1. Ru7W (space group P-6m2, no. 187): r2SCAN high-frequency edge of the phonon DOS 268 cm^-1, mean vibrational frequency 189 cm^-1, first-moment Debye temperature 364 K, largest phonon band gap 0 cm^-1, phonon zero-point energy E_ZP 35.2 meV/atom, heat capacity per unit mass at constant volume and 298 K 0.208 kJ/(kg K)
2. Se2S (space group C2, no. 5): r2SCAN+rVV10 high-frequency edge of the phonon DOS 347 cm^-1, mean vibrational frequency 163 cm^-1, first-moment Debye temperature 312 K, largest phonon band gap 81 cm^-1, phonon zero-point energy E_ZP 30.3 meV/atom, heat capacity per unit mass at constant volume and 298 K 0.368 kJ/(kg K)
3. CrHfNbO6 (space group P42nm): r2SCAN+U high-frequency edge of the phonon DOS 818 cm^-1, mean vibrational frequency 377 cm^-1, first-moment Debye temperature 724 K, largest phonon band gap 25 cm^-1, phonon zero-point energy E_ZP 70.2 meV/atom, heat capacity per unit mass at constant volume and 298 K 0.400 kJ/(kg K)
4. Mo2ZnO4 (space group Fd-3m, no. 227): r2SCAN+U high-frequency edge of the phonon DOS 650 cm^-1, highest LO phonon frequency at Γ 632 cm^-1, mean vibrational frequency 351 cm^-1, first-moment Debye temperature 674 K, largest phonon band gap 101 cm^-1, phonon zero-point energy E_ZP 65.3 meV/atom
5. Ba7BiB6O18 (space group R-3, no. 148): r2SCAN (remark: may be too low, without LO-TO splitting) high-frequency edge of the phonon DOS 1327 cm^-1
6. SnNd2S5 (space group Pbam, no. 55): r2SCAN (remark: may be too low, without LO-TO splitting) high-frequency edge of the phonon DOS 343 cm^-1
7. NdCl3O12 (space group P6_3/m, no. 176): r2SCAN high-frequency edge of the phonon DOS 1309 cm^-1, mean vibrational frequency 502 cm^-1, first-moment Debye temperature 964 K, largest phonon band gap 337 cm^-1, phonon zero-point energy E_ZP 93.4 meV/atom, heat capacity per unit mass at constant volume and 298 K 0.576 kJ/(kg K)
8. CaTe2O5 (space group P2_1/c, no. 14): r2SCAN high-frequency edge of the phonon DOS 802 cm^-1, mean vibrational frequency 330 cm^-1, first-moment Debye temperature 633 K, largest phonon band gap 38 cm^-1, phonon zero-point energy E_ZP 61.3 meV/atom, heat capacity per unit mass at constant volume and 298 K 0.417 kJ/(kg K)
9. SnCa2S4 (space group Cmmm, no. 65): r2SCAN+rVV10 high-frequency edge of the phonon DOS 355 cm^-1, highest LO phonon frequency at Γ 355 cm^-1, mean vibrational frequency 204 cm^-1, first-moment Debye temperature 392 K, largest phonon band gap 0 cm^-1, phonon zero-point energy E_ZP 38.0 meV/atom
10. perovskite VScO3: r2SCAN+U high-frequency edge of the phonon DOS 723 cm^-1, highest LO phonon frequency at Γ 712 cm^-1, mean vibrational frequency 375 cm^-1, first-moment Debye temperature 719 K, largest phonon band gap 0 cm^-1, phonon zero-point energy E_ZP 69.7 meV/atom